Computed values

[DFT (r2SCAN)] ordered MnCo2Ge0.25Si0.75 (R-3m, no. 166): E_above_hull = 1 meV per atom, E_coh = 4.72 eV per atom, total DOS at the Fermi energy = 0.27 per eV per atom, bare Sommerfeld coefficient = 2.52 mJ/(mol K²), density = 7.98 g cm⁻³
[DFT (r2SCAN)] Mg3HfPt12 (P4/mmm, no. 123): E_above_hull = 5 meV per atom, E_coh = 5.75 eV per atom, total DOS at the Fermi energy = 0.76 per eV per atom, bare Sommerfeld coefficient = 28.8 mJ/(mol K²), density = 17.49 g cm⁻³, spin-orbit-corrected formation energy per atom = -0.738 eV per atom
[DFT (r2SCAN)] YMgAl3 (Cmcm, no. 63): E_above_hull = 82 meV per atom, E_coh = 3.61 eV per atom, total DOS at the Fermi energy = 0.28 per eV per atom, bare Sommerfeld coefficient = 3.35 mJ/(mol K²), density = 3.12 g cm⁻³
[DFT (r2SCAN)] MnCo (Cm, no. 8): E_above_hull = 100 meV per atom, E_coh = 4.07 eV per atom, total DOS at the Fermi energy = 0.52 per eV per atom, bare Sommerfeld coefficient = 2.48 mJ/(mol K²), density = 7.73 g cm⁻³